Calculated properties

r2SCAN meta-GGA predicts that Ni3Pd12Zn (P4/mmm) has a nickel 3d density of states at the Fermi energy per eV per nickel atom of 1.88, a palladium 4d density of states at the Fermi energy per eV per palladium atom of 1.00 and a zinc 3d density of states at the Fermi energy per eV per zinc atom of 0.009.
r2SCAN meta-GGA predicts that Sc<sub>8</sub>Ru<sub>2</sub>Al (Imm2) has a scandium 3d density of states at the Fermi energy per eV per scandium atom of 0.70, a ruthenium 4d density of states at the Fermi energy per eV per ruthenium atom of 0.23 and an aluminum 3p density of states at the Fermi energy per eV per aluminum atom of 0.18.
r2SCAN meta-GGA predicts that CaNiAl<sub>2</sub> (Cmcm) has a calcium 3d density of states at the Fermi energy per eV per calcium atom of 0.38, a nickel 3d density of states at the Fermi energy per eV per nickel atom of 0.33 and an aluminum 3p density of states at the Fermi energy per eV per aluminum atom of 0.42.
r2SCAN meta-GGA predicts that NbVFe<sub>2</sub> (P4/mmm) has a niobium 4d density of states at the Fermi energy per eV per niobium atom of 0.72, a vanadium 3d density of states at the Fermi energy per eV per vanadium atom of 0.52 and an iron 3d density of states at the Fermi energy per eV per iron atom of 0.65.
r2SCAN meta-GGA predicts that BaRuZn<sub>2</sub>Ga (P4/mmm) has a barium 5d density of states at the Fermi energy per eV per barium atom of 0.38, a ruthenium 4d density of states at the Fermi energy per eV per ruthenium atom of 0.45, a zinc 3d density of states at the Fermi energy per eV per zinc atom of 0.011, a gallium 4s density of states at the Fermi energy per eV per gallium atom of 0.022 and a gallium 4p density of states at the Fermi energy per eV per gallium atom of 0.52.
r2SCAN meta-GGA gives Ba<sub>2</sub>MnNbS<sub>6</sub> (Fm-3m) a barium 5d density of states at the Fermi energy per eV per barium atom of 0.026, a manganese 3d density of states at the Fermi energy per eV per manganese atom of 0.37, a niobium 4d density of states at the Fermi energy per eV per niobium atom of 0.10 and a sulfur 3p density of states at the Fermi energy per eV per sulfur atom of 0.38.
r2SCAN meta-GGA predicts that Y<sub>3</sub>Zn (Cmcm) has an yttrium 4d density of states at the Fermi energy per eV per yttrium atom of 0.83 and a zinc 3d density of states at the Fermi energy per eV per zinc atom of 0.011.
r2SCAN meta-GGA gives RhPd<sub>3</sub>Pt<sub>3</sub> (R-3) a rhodium 4d density of states at the Fermi energy per eV per rhodium atom of 1.38, a palladium 4d density of states at the Fermi energy per eV per palladium atom of 0.95 and a platinum 5d density of states at the Fermi energy per eV per platinum atom of 1.15.
r2SCAN meta-GGA predicts that Ca<sub>3</sub>AuGa<sub>3</sub>Sn<sub>2</sub> (P-62m) has a calcium 3d density of states at the Fermi energy per eV per calcium atom of 0.14, a gold 5d density of states at the Fermi energy per eV per gold atom of 0.065, a gallium 4s density of states at the Fermi energy per eV per gallium atom of 0.073, a gallium 4p density of states at the Fermi energy per eV per gallium atom of 0.16, a tin 5s density of states at the Fermi energy per eV per tin atom of 0.027 and a tin 5p density of states at the Fermi energy per eV per tin atom of 0.19.
r2SCAN meta-GGA predicts that BaSrGa (C2/m) has a barium 5d density of states at the Fermi energy per eV per barium atom of 0.64, a strontium 4d density of states at the Fermi energy per eV per strontium atom of 0.48, a gallium 4s density of states at the Fermi energy per eV per gallium atom of 0.044 and a gallium 4p density of states at the Fermi energy per eV per gallium atom of 0.65.
r2SCAN meta-GGA gives UNTe (P4/nmm) a uranium 6d density of states at the Fermi energy per eV per uranium atom of 0.090, a uranium 5f density of states at the Fermi energy per eV per uranium atom of 1.32, a nitrogen 2p density of states at the Fermi energy per eV per nitrogen atom of 0.018, a tellurium 5s density of states at the Fermi energy per eV per tellurium atom of 0.005 and a tellurium 5p density of states at the Fermi energy per eV per tellurium atom of 0.19.